Bi2Sn3Te2S4 in R-3m was studied in r2SCAN+rVV10, where its monolayer electron affinity equals 4.50 eV, its layer thickness d (between outermost atomic centres) equals 16.97 angstrom, its lattice strain on going from bulk to free-standing monolayer equals 0.0 %, its d_interlayer (bulk) equals 20.14 angstrom and its shortest interlayer contact equals 3.99 angstrom.
Within r2SCAN+rVV10, monoclinic NpP2O6F2 in #12 is found to have a monolayer electron affinity of 5.16 eV, a M_tot (monolayer) of 3 μB per formula unit, a layer thickness d (between outermost atomic centres) of 6.38 angstrom, a d_interlayer (bulk) of 5.33 angstrom and a shortest interlayer contact of 2.98 angstrom.
Within r2SCAN+rVV10, Zn(NO3)2·2H2O in P21/c is found to have a monolayer electron affinity of 3.69 eV, a layer thickness d (between outermost atomic centres) of 4.93 angstrom, a d_interlayer (bulk) of 5.57 angstrom and a shortest interlayer contact of 1.85 angstrom.
Within r2SCAN+rVV10, monoclinic MnPtSe4 in #10 is found to have a monolayer electron affinity of 4.86 eV, a layer thickness d (between outermost atomic centres) of 2.76 angstrom, a d_interlayer (bulk) of 5.65 angstrom and a shortest interlayer contact of 3.56 angstrom.
monoclinic Na2SrP2S6·8H2O in #15 was studied in r2SCAN+rVV10, where its monolayer electron affinity equals 1.87 eV, its layer thickness d (between outermost atomic centres) equals 4.59 angstrom, its d_interlayer (bulk) equals 6.07 angstrom and its shortest interlayer contact equals 2.23 angstrom.
Within r2SCAN+rVV10, trigonal PuCl2 in #164 is found to have a monolayer electron affinity of 4.50 eV, a M_tot (monolayer) of 6 μB per formula unit, a layer thickness d (between outermost atomic centres) of 3.61 angstrom, a lattice strain on going from bulk to free-standing monolayer of -0.5 %, a d_interlayer (bulk) of 6.48 angstrom and a shortest interlayer contact of 3.62 angstrom.